| crystal | symmetry | functional | remark | result |
|---|---|---|---|---|
| NbPtGa | F-43m | LDA | - | unit-cell volume 211.1 Å³; number of formula units Z 4; volume per atom 17.59 Å³ |
| C2H6Zn | P21/c | HSE06+D3 | doubtful: two programs disagree under rVV10 | unit cell volume 179.3 Å³; number of atoms in the cell 18; volume per atom 9.963 Å³ |
| Na2InBS4 | I-4 | r²SCAN | - | volume of the conventional unit cell 343.8 Å³; number of atoms in the cell 16; volume per atom 21.49 Å³ |
| LuRu3B2 | P6/mmm | GGA-PBEsol | - | unit cell volume (6 atoms) 76.04 Å³ |
| Be2Si2C3 | I-4m2 | HSE | - | volume of the unit cell (Z = 2) 121.7 Å³; volume per atom 8.690 Å³ |
| Ba2SrTl2AsP3 | Cm | SevenNet-0 (machine-learned potential) | - | cell volume V (Z = 2) 529.6 Å³ |
| Na5Fe2O8 | Cmm2 | r²SCAN+U | - | volume of the conventional unit cell (Z = 2) 417.6 Å³; volume per atom 13.92 Å³ |
| Hf3ZrO8 | Cm | r²SCAN | - | unit cell volume 473.4 Å³; number of formula units Z 4; volume per atom 9.862 Å³ |